DFT results

## ZnO, molybdenum hopping between interstitial positions, q=+4, unpaired electrons: 2
DFT-r2SCAN results
remark: In r2SCAN a form with the displaced host atom further from the guest, or the host further rearranged, lies up to 0.8 eV below the lowest compact form
barrier to migration along the (0 0 1) plane: 1.06 eV
3D migration energy Em (upper bound): 1.12 eV

## ZnSe, copper hopping between interstitial positions, q=+1
RPA+ on r2SCAN's orbitals results
remark: this method missed its lab check
activation energy for 3D migration: 0.32 eV

## Si3N4, B migration by the interstitial mechanism, β-phase, charge +1
DFT-r2SCAN results
remark: this method missed its lab check
barrier height for migration in the [0 0 1] direction: 0.93 eV

## oP10-FeB4, V_B migration, path: the easiest
r2SCAN on a learned potential's paths results
barrier height for migration: 1.41 eV

## Al2O3, Mn migration by the interstitial mechanism, corundum, charge +1
RPA+ on HSE06's orbitals results
remark: At the highest saddle the closed shell isn't the lowest electronic state; If the spin changes on the way, to 4 unpaired electrons, the barrier in r2SCAN could be as low as 2.69 eV; If the spin changes on the way, to 4 unpaired electrons, the barrier in HSE06 could be as low as 2.47 eV; If the spin changes on the way, to 2 unpaired electrons, the barrier in r2SCAN in the smaller cell could be as low as 3.43 eV; this method missed its lab check
hopping barrier within the (0 0 1) plane: 4.47 eV

## NaCl, V_Cl migration, q=+1
DFT-HSE06 results
energy barrier of the shortest elementary jump (3.97 Å): 0.76 eV

## SiC (#216), germanium hopping between interstitial positions, 3C, q=0
DFT-r2SCAN results
migration barrier for 3D diffusion: 1.79 eV

## CdTe, vacancy-mediated copper diffusion on the cadmium sublattice, q=-2, unpaired electrons: 1
DFT-r2SCAN results
migration barrier for 3D diffusion: 0.98 eV
energy of the highest-lying transition state in which the impurity atom moves: 0.92 eV

## MgO, carbon hopping between interstitial positions, q=+4
DFT-r2SCAN results
migration barrier for 3D diffusion: 2.61 eV

## CaS, V_S migration, rock-salt, q=+2
DFT-r2SCAN results
remark: not checked against measurements
energy barrier of the shortest elementary jump (4.03 Å): 1.94 eV

## YOF (#166), indium hopping between interstitial positions, rhombohedral, q=+1
DFT-HSE06 results
barrier to migration along the (0 0 1) plane: 1.53 eV

## TiO2, chlorine hopping between interstitial positions, rutile, q=+1
RPA+ on r2SCAN's orbitals results
remark: this method missed its lab check
barrier height for migration in the [0 0 1] direction: 1.08 eV